Simulation summary

a learned potential (on structures that it relaxed and DFT didn't) run on tetragonal NiBi2O4 (space group P42/mbc, #135), ion: O, by: vacancy, directions: 3 (remark: here with no correction for the supercell's size) finished: migration barrier for O by vacancies in all three directions, by a learned potential = 0.95 eV